First-principles data

Electrons in monoclinic Li2BeH4 [P21/c, no. 14] was studied in r2SCAN + spin-orbit coupling, where its Seebeck coefficient S at T = 600 K and doping concentration 1e+18 cm⁻³ equals -550 uV/K, its Seebeck coefficient S at T = 600 K and doping concentration 1e+19 cm⁻³ equals -353 uV/K, its Seebeck coefficient S at T = 600 K and doping concentration 1e+20 cm⁻³ equals -172 uV/K and its Seebeck coefficient S at T = 600 K and doping concentration 1e+21 cm⁻³ equals -51 uV/K.

Within HSE06 + spin-orbit coupling, holes in tetragonal Ag2HgSnS4 [I-42m, no. 121] is found to have a Seebeck coefficient S at T = 600 K and doping concentration 1e+18 cm⁻³ of 660 uV/K, a Seebeck coefficient S at T = 600 K and doping concentration 1e+19 cm⁻³ of 463 uV/K, a Seebeck coefficient S at T = 600 K and doping concentration 1e+20 cm⁻³ of 273 uV/K and a Seebeck coefficient S at T = 600 K and doping concentration 1e+21 cm⁻³ of 126 uV/K.

Holes in monoclinic Se2O5 [P21/c, no. 14] was studied in HSE06 + spin-orbit coupling, where its Seebeck coefficient S at T = 600 K and doping concentration 1e+18 cm⁻³ equals 705 uV/K, its Seebeck coefficient S at T = 600 K and doping concentration 1e+19 cm⁻³ equals 507 uV/K, its Seebeck coefficient S at T = 600 K and doping concentration 1e+20 cm⁻³ equals 311 uV/K and its Seebeck coefficient S at T = 600 K and doping concentration 1e+21 cm⁻³ equals 135 uV/K.

Within r2SCAN + spin-orbit coupling, electrons in Cu2S [P43212] (remark: The undoped crystal's own electrons and holes change the coefficient by 10 μV/K or more up to 10¹⁸ per cm³ at 900 K, and the second set's often at heavier doping and lower temperature too. Those values hang on the gap, and on giving electrons and holes the same relaxation time. r2SCAN usually makes a gap too narrow) is found to have a Seebeck coefficient S at T = 600 K and doping concentration 1e+18 cm⁻³ of -430 uV/K, a Seebeck coefficient S at T = 600 K and doping concentration 1e+19 cm⁻³ of -240 uV/K and a Seebeck coefficient S at T = 600 K and doping concentration 1e+20 cm⁻³ of -108 uV/K.

Holes in orthorhombic Ba2InAsS5 [Cmc21, no. 36] was studied in HSE06 + spin-orbit coupling, where its Seebeck coefficient S at T = 600 K and doping concentration 1e+18 cm⁻³ equals 655 uV/K, its Seebeck coefficient S at T = 600 K and doping concentration 1e+19 cm⁻³ equals 456 uV/K, its Seebeck coefficient S at T = 600 K and doping concentration 1e+20 cm⁻³ equals 259 uV/K and its Seebeck coefficient S at T = 600 K and doping concentration 1e+21 cm⁻³ equals 73 uV/K.

Within r2SCAN + spin-orbit coupling, electrons in Te4O9 [R-3] is found to have a Seebeck coefficient S at T = 600 K and doping concentration 1e+18 cm⁻³ of -607 uV/K, a Seebeck coefficient S at T = 600 K and doping concentration 1e+19 cm⁻³ of -409 uV/K, a Seebeck coefficient S at T = 600 K and doping concentration 1e+20 cm⁻³ of -218 uV/K and a Seebeck coefficient S at T = 600 K and doping concentration 1e+21 cm⁻³ of -63 uV/K.

Electrons in triclinic Ti3O5(SeO3) [P1, no. 1] was studied in r2SCAN + spin-orbit coupling, where its Seebeck coefficient S at T = 600 K and doping concentration 1e+18 cm⁻³ equals -709 uV/K, its Seebeck coefficient S at T = 600 K and doping concentration 1e+19 cm⁻³ equals -511 uV/K, its Seebeck coefficient S at T = 600 K and doping concentration 1e+20 cm⁻³ equals -316 uV/K and its Seebeck coefficient S at T = 600 K and doping concentration 1e+21 cm⁻³ equals -141 uV/K.

Within HSE06 + spin-orbit coupling, electrons in monoclinic AgAuS [P21/m, no. 11] is found to have a Seebeck coefficient S at T = 600 K and doping concentration 1e+18 cm⁻³ of -392 uV/K, a Seebeck coefficient S at T = 600 K and doping concentration 1e+19 cm⁻³ of -204 uV/K and a Seebeck coefficient S at T = 600 K and doping concentration 1e+20 cm⁻³ of -69 uV/K.

Within r2SCAN + spin-orbit coupling, electrons in BaAl2Se4 [Cccm] is found to have a Seebeck coefficient S at T = 600 K and doping concentration 1e+18 cm⁻³ of -529 uV/K, a Seebeck coefficient S at T = 600 K and doping concentration 1e+19 cm⁻³ of -334 uV/K and a Seebeck coefficient S at T = 600 K and doping concentration 1e+20 cm⁻³ of -166 uV/K.

Electrons in BaTl2 [P63/mmc] was studied in r2SCAN + spin-orbit coupling (remark: The undoped crystal's own electrons and holes change the coefficient by 10 μV/K or more up to 10²⁰ per cm³ at 300 K, up to 10²¹ at 600 K and up to 10²¹ at 900 K, and the second set's often at heavier doping and lower temperature too. Those values hang on the overlap, and on giving electrons and holes the same relaxation time. r2SCAN can close a real gap. HSE06 gives these bands no gap), where its Seebeck coefficient S at T = 600 K and doping concentration 1e+18 cm⁻³ equals -27 uV/K, its Seebeck coefficient S at T = 600 K and doping concentration 1e+19 cm⁻³ equals -29 uV/K, its Seebeck coefficient S at T = 600 K and doping concentration 1e+20 cm⁻³ equals -44 uV/K and its Seebeck coefficient S at T = 600 K and doping concentration 1e+21 cm⁻³ equals -75 uV/K.

Within HSE06 + spin-orbit coupling, holes in AlSe [P63/mmc] is found to have a Seebeck coefficient S at T = 600 K and doping concentration 1e+18 cm⁻³ of 590 uV/K, a Seebeck coefficient S at T = 600 K and doping concentration 1e+19 cm⁻³ of 392 uV/K and a Seebeck coefficient S at T = 600 K and doping concentration 1e+20 cm⁻³ of 198 uV/K.

Within HSE06 + spin-orbit coupling, holes in fluorite-type PbF2 is found to have a Seebeck coefficient S at T = 600 K and doping concentration 1e+18 cm⁻³ of 902 uV/K, a Seebeck coefficient S at T = 600 K and doping concentration 1e+19 cm⁻³ of 704 uV/K, a Seebeck coefficient S at T = 600 K and doping concentration 1e+20 cm⁻³ of 506 uV/K and a Seebeck coefficient S at T = 600 K and doping concentration 1e+21 cm⁻³ of 307 uV/K.

Holes in chalcopyrite Ga0.5Al0.5As [I-42d, no. 122] was studied in HSE06 + spin-orbit coupling, where its Seebeck coefficient S at T = 600 K and doping concentration 1e+18 cm⁻³ equals 574 uV/K, its Seebeck coefficient S at T = 600 K and doping concentration 1e+19 cm⁻³ equals 377 uV/K, its Seebeck coefficient S at T = 600 K and doping concentration 1e+20 cm⁻³ equals 198 uV/K and its Seebeck coefficient S at T = 600 K and doping concentration 1e+21 cm⁻³ equals 83 uV/K.

Within r2SCAN + spin-orbit coupling, electrons in Cs3Ta(O2)4 [I-42m] is found to have a Seebeck coefficient S at T = 600 K and doping concentration 1e+18 cm⁻³ of -688 uV/K, a Seebeck coefficient S at T = 600 K and doping concentration 1e+19 cm⁻³ of -490 uV/K, a Seebeck coefficient S at T = 600 K and doping concentration 1e+20 cm⁻³ of -294 uV/K and a Seebeck coefficient S at T = 600 K and doping concentration 1e+21 cm⁻³ of -120 uV/K.

Within HSE06 + spin-orbit coupling, electrons in rhombohedral ordered MgTe0.5S0.5 [R3m, no. 160] is found to have a Seebeck coefficient S at T = 600 K and doping concentration 1e+18 cm⁻³ of -407 uV/K and a Seebeck coefficient S at T = 600 K and doping concentration 1e+20 cm⁻³ of -73 uV/K.

Electrons in BaAu2GeTe4 [I222] was studied in r2SCAN + spin-orbit coupling (remark: The undoped crystal's own electrons and holes change the coefficient by 10 μV/K or more up to 10¹⁹ per cm³ at 300 K, up to 10²⁰ at 600 K and up to 10²⁰ at 900 K, and the second set's often at heavier doping and lower temperature too. Those values, of which some even have their sign reversed, hang on the overlap, and on giving electrons and holes the same relaxation time. r2SCAN can close a real gap. HSE06 gives these bands a gap of 0.11 eV), where its Seebeck coefficient S at T = 600 K and doping concentration 1e+18 cm⁻³ equals 7 uV/K, its Seebeck coefficient S at T = 600 K and doping concentration 1e+19 cm⁻³ equals -5 uV/K, its Seebeck coefficient S at T = 600 K and doping concentration 1e+20 cm⁻³ equals -73 uV/K and its Seebeck coefficient S at T = 600 K and doping concentration 1e+21 cm⁻³ equals -53 uV/K.